Calculated properties

AuSbTe (C2/c), at 300 K
functional: r2SCAN+rVV10
intragranular κ_lat along the a axis (grain size 100 nm): 1.9 W m-1 K-1
κL ∥ b (within one 100 nm grain): 0.93 W m-1 K-1
c-axis lattice thermal conductivity of a single 100 nm grain: 1.8 W m-1 K-1

BaMgIrSi (barium magnesium iridium silicide) (P4/nmm)
functional: r²SCAN
real relative permittivity (n² − k²) at 633 nm: -2.5
imaginary part of the dielectric constant at a wavelength of 633 nm: 9.0

ZrPt6Zn5 intermetallic (Cmmm)
functional: r²SCAN
ratio of absorption cross-section to particle volume for a small sphere suspended in water at wavelengths of 400 to 700 nm: 13 μm²/μm³
ratio of absorption cross-section to particle volume for a small sphere suspended in water at wavelengths of 700 to 1350 nm: 5.0 μm²/μm³

Dy3CuGeSe7 (P63)
functional: r²SCAN
E_form: -1.49 eV/atom

HfTaAl intermetallic (Ima2)
functional: LDA
E_form: -0.19 eV/atom

Ti10SiGe (C2/m)
functional: r²SCAN
average bond length from Si to its 12 closest atoms: 2.833 Å
average bond length from Ge to its 12 closest atoms: 2.842 Å

Sm2CoScO6 (samarium cobalt scandium oxide) (P21/c), Co_Sc center, Δμ at the growth limit of lowest defect ΔHf
functional: r2SCAN with HSE06 band edges
defect formation energy with EF halfway between the VBM and CBM: 0.07 eV

LiSr3Be3B3O9F4 (R3m), Cl_F center (3-fold site), site fraction 1/8
functional: MS2
remark: doubtful: it includes the strain energy of another functional's geometry
substitutional energy: 4.25 eV